With TASK, we obtain for ZnHgMg4Te6 (P3m1) a hole mass (harmonic mean over directions) of 0.333 m_e.
Calculations on SrNi2V2O8 (I41cd) (at 600 K) with r2SCAN+U yield a lattice thermal conductivity (a) of 1.3 W/(m K), a lattice thermal conductivity (b) of 1.3 W/(m K) and a lattice thermal conductivity (c) of 1.7 W/(m K).